First-principles data

We ran r2SCAN meta-GGA on rhombohedral TiRuB3 in R-3m (remark: the magnetic order is undecided) and found that its largest atomic magnetic moment is 0.60 μB, its magnetisation μ_0M is 0.00 T, its absolute value of the spin polarization at E_F is 0.00 % and its energy of the lowest non-ferromagnetic order relative to the ferromagnetic state is -4 meV per magnetic atom. We ran HSE06 hybrid DFT on tetragonal Ni2AuCu in P4/mmm (remark: doubtful) and found that its lowest Γ-point phonon frequency excluding acoustic modes (imaginary reported as negative) is 119.0 cm-1.